DFT results

Calculations on Sn3Si [R3m] with GFN1-xTB (tight binding) yield a cell volume (hexagonal axes) of 368.1 Å³ and a number of atoms in the cell of 12.
With DFT-PBEsol, we obtain for ZnHg3CdTe5 [Imm2, no. 44] a cell volume (20 atoms) of 661.3 Å³ and a volume per atom of 33.07 Å³.
Calculations on Ag2O3 [Fdd2] with hybrid DFT (HSE06) yield a cell volume of 507.6 Å³, a number of atoms in the cell of 40 and a volume per atom of 12.69 Å³.
Calculations on MnTa3B4 [Pmm2] with MACE-MPA-0 (machine-learned potential) yield a cell volume of 85.14 Å³ and a number of formula units Z of 1.
With r²SCAN+rVV10, we obtain for Bi3W [P2/m, no. 10] a cell volume (80 atoms) of 2369 Å³.
With PW91, we obtain for γ-Ni3Mo a cell volume (8 atoms) of 95.05 Å³.
Calculations on Au3Ti2N [P-3m1, no. 164] with DFT (r2SCAN) yield a cell volume (Z = 1) of 89.28 Å³ and a volume per atom of 14.88 Å³.
With DFT (r2SCAN), we obtain for Ga2Ni3Y [Cmmm, no. 65] a cell volume (12 atoms) of 174.7 Å³.
Calculations on wurtzite InSb with MACE-MPA-0 (machine-learned potential) yield a cell volume (4 atoms) of 144.4 Å³ and a volume per atom of 36.09 Å³.
Calculations on GaCsSe3 [P21/c, no. 14] with DFT-PBE yield a cell volume (Z = 4) of 716.6 Å³.
Calculations on CoYH6 [R-3m, no. 166] with DFT (r2SCAN) yield a cell volume (hexagonal axes) of 176.3 Å³ and a number of atoms in the cell of 24.
With SevenNet-0+D3(BJ) (machine-learned potential), we obtain for BiSr3NaO6 [R-3c, no. 167] a cell volume (hexagonal axes) of 1017 Å³ and a number of atoms in the cell of 66.
Calculations on Bi3Sb [Cm, no. 8] with optB88-vdW yield a cell volume (8 atoms) of 297.0 Å³ and a volume per atom of 37.12 Å³.
Calculations on HgCu2SiSeTe3 [Cm, no. 8] with DFT (r2SCAN) yield a cell volume of 425.6 Å³ and a number of atoms in the cell of 16.
Calculations on Co5Si6 [Immm] with PET-OMat-S (machine-learned potential) yield a cell volume (Z = 2) of 248.4 Å³.
With DFT (r2SCAN), we obtain for Ru3Sc3GeSi2 [P-62m, no. 189] a cell volume of 141.5 Å³ and a number of formula units Z of 1.